DFT results

| Formula | Symmetry | System | Theory | Remark | Result |
|---|---|---|---|---|---|
| C₁₈H₂₂CoN₄O₁₆ | P1̄, no. 2 | - | r2SCAN+rVV10 | - | net magnetic moment 0.05 μB per atom |
| Ba5LaPd4 | C2/m | - | DFT-r2SCAN | - | calculated band gap 0.00 eV |
| Ru₇Ti₆Mg | R3̄, no. 148 | (404̄1) surface | DFT-r2SCAN | - | surface energy 2.87 J/m² |
| NdCoB5O10 | P21/c | - | DFT-HSE06 | 4f moments left out | sizes of the largest moments within atomic spheres (Co) 2.64 μB |
| CoMn₃ZrSc | P6₃mc, no. 186 | - | DFT-r2SCAN | - | volume 15.5 Å³ per atom |
| vacancy-ordered double perovskite SnRb₂Br₆ | Fm3̄m, no. 225 | negative charge carriers (e⁻) | HSE06 with spin–orbit coupling | - | highest power factor over relaxation time (300 K) 2.3 ×10¹⁰ W/(m K² s); highest power factor over relaxation time (600 K) 6.3 ×10¹⁰ W/(m K² s); highest power factor over relaxation time (900 K) 11 ×10¹⁰ W/(m K² s) |
| Ir₂MnNb | P4/mmm, no. 123 | - | DFT-r2SCAN | - | wavelength (dip in reflectance) 700 nm; reflectance (dip in reflectance) 56 % |
| Ag₈TiZr | C2/m, no. 12 | - | DFT-PBEsol | - | bulk modulus 123 GPa |
| GaCoHo | Pnma, no. 62 | (101) surface, Ho-terminated, with Ga beneath | DFT-r2SCAN | - | work function 3.17 eV |
| MgBaAsH | P3m1, no. 156 | - | DFT-PBEsol | - | mean electronic relative permittivity 8.689; long-wavelength refractive index (mean over directions) 2.948 |
| AgNi₃Y₂Si₄ | P4̄m2, no. 115 | - | DFT-r2SCAN | - | interband ε2 (3 eV) 12; interband ε2 (5 eV) 8.8 |
| AgCsF₃ | I4/mcm, no. 140 | (110) surface, terminated by half a layer of Cs, with F beneath, from the bulk band edges | DFT-HSE06 | - | surface ionization energy 5.94 eV |
| Cd₄SSe₃ | Pmn2₁, no. 31 | P = 1.5 GPa | DFT-HSE06 | - | lowest optical phonon at the zone centre (negative if imaginary) 34.64 cm⁻¹ |
| AuYTe₂ | Cm, no. 8 | - | r2SCAN+rVV10 shifted to the HSE06 gap | - | refractive index at long wavelengths 3.44; electronic permittivity 11.8; refractive index at 589 nm 4.37; birefringence at long wavelengths 0.214; birefringence at 589 nm 0.556; onset of direct absorption at 1 per μm 1.35 eV |
| VMnK₂Cl₆ | P2₁/c, no. 14 | - | r2SCAN+U | - | field gradient Vzz (K) 0.66 ×10²¹ V/m²; field gradient's asymmetry (K) 0.87; quadrupole coupling size (K) 0.965 MHz; highest NQR line (K) 0.540 MHz; field gradient Vzz (Mn) 0.164 ×10²¹ V/m²; field gradient's asymmetry (Mn) 0.68 |
| Sn₂ZrS₂Se₄ | C2/m, no. 12 | two-dimensional crystal, 2 layers thick | rVV10 | - | cleavage energy 0.38 J/m² |
| Ag₇Te₂Se₂ | Cm, no. 8 | - | DFT-r2SCAN | - | electrons per atom (filled shells, Se 4p) 4.8; band centre from the Fermi level (filled shells, Se 4p) -2.96 eV |
| TaSe | P1, no. 1 | - | r2SCAN+rVV10 | - | density 10.53 g/cm³; energy above competing phases 24 meV/atom; cohesive energy 6.25 eV/atom; states at Fermi level 0.36 per eV per atom |
| KNaLi2Mg2Si2S8 | Pca21 | (201) surface | r2SCAN+rVV10 | - | surface energy 0.54 J/m² |
| Fe2Pt | C2/m | - | r2SCAN with spin–orbit coupling | - | magnetic anisotropy constant 4.97 MJ/m³; magnetic anisotropy energy 0.62 meV per magnetic atom; magnetic anisotropy field 6.7 T; magnetic hardness parameter 1.35; bound on the energy product 682 kJ/m³; spin magnetisation 1.85 T |
| GaCa₃N₃ | Cmcm, no. 63 | 300 K | DFT-r2SCAN | - | lattice thermal conductivity within one 100 nm grain (a) 3.6 W/(m K); lattice thermal conductivity within one 100 nm grain (b) 3.5 W/(m K); lattice thermal conductivity within one 100 nm grain (c) 4.2 W/(m K) |
| Mg₃Be/a-HfSiO₄ | - | - | DFT-r2SCAN | a learned potential made the glass | work function of the parted electrode 3.46 eV |
| La3NiSi2 | Pnma | - | DFT-r2SCAN | - | mean Bader basin volume (La) 25.2 Å³; mean Bader basin volume (Ni) 18.6 Å³; mean Bader basin volume (Si) 29.9 Å³ |
| Ti3Ni2In3 | P-62m | - | DFT-r2SCAN | metallic, and in good metals electrons carry most of the heat | bulk over shear modulus 1.94; longitudinal sound speed 5.26 km/s; transverse sound speed 2.90 km/s; mean sound speed 3.24 km/s; Debye temperature 377 K; minimum lattice thermal conductivity 0.94 W/(m K) |
| PtHf₂S₂Se₄ | Cm, no. 8 | +1% [001] uniaxial strain | MACE-MPA-0+D3(BJ) (machine-learned potential) | - | volume 22.3 Å³ per atom |
| KCuPu2Te4 | Cmcm | - | r2SCAN+rVV10 shifted to the HSE06 gap | - | calculated onset above band gap 0.31 eV; onset of direct absorption at 10 per μm 1.68 eV; direct absorption at 589 nm 14 per μm; efficiency of an ideal solar cell 0.5 μm thick by direct absorption 24.1 % |
| CsB₁₂N₁₅ | P1, no. 1 | - | DFT-r2SCAN | - | net magnetic moment 0.00 μB per atom |
| Sc3InS6 | R3 | interstitial H, in the growth that favours it most | r2SCAN with HSE06 band edges | - | formation energy with Fermi level at valence band top (charge +1) -0.23 eV; formation energy with Fermi level at valence band top (charge -1) 4.13 eV |
| L12 Rh₃V | - | +1.5% [111] uniaxial strain | MACE-MPA-0 (machine-learned potential) | without LO-TO splitting | highest zone-center phonon frequency 206 cm⁻¹ |
| Rh₅TiY₂B₂ | P4/mbm, no. 127 | - | DFT-r2SCAN | - | resistivity times mean free path along worst axis 67.7 ×10⁻¹⁶ Ω m² |
| CsGaH2 | Cmcm | - | DFT-r2SCAN | - | volume 22.5 Å³ per atom |
| Ti2Pt2In | P4/mbm | - | DFT-r2SCAN | - | states at Fermi level with spin-orbit coupling 0.66 per eV per atom |